* CrCo2RbCl8 (R-3): r²SCAN+U+rVV10 Curie temperature 45 K, T_MF 79 K, paramagnetic Curie temperature θ_p -72 K, total magnon bandwidth W_mag 20 meV, stiffness constant D in the magnon dispersion E = Dq² 75 meV Å², exchange stiffness constant 0.31 pJ/m
* Cu2AsO4 (I41/amd): DFT-r2SCAN Curie temperature 91 K, T_MF 142 K, paramagnetic Curie temperature θ_p 142 K, total magnon bandwidth W_mag 262 meV